Simulation summary

crystal & space group & functional & result & lab value \\
\hline
trigonal ZrTiAs2 & P-3m1 & SevenNet-l3i5 (machine-learned potential) & incompressibility 108 GPa & - \\
monoclinic Sr2PtScO6 & C2/m & DFT-r2SCAN & net magnetic moment μ 0.10 Bohr magnetons per atom & - \\
ilmenite NaSbO3 & R-3 & DD-RSH-CAM with spin-orbit coupling & computed energy band gap 6.81 eV & band gap = 3.6 eV (ilmenite) \\
NiPd3Si4 & P21/m & DFT-r2SCAN & elastic stiffness constant C44 85.9 GPa; elastic stiffness constant C55 108 GPa; elastic stiffness constant C66 89.1 GPa; elastic stiffness constant C15 -2.3 GPa; elastic stiffness constant C25 -2.7 GPa; elastic stiffness constant C35 -1.1 GPa & - \\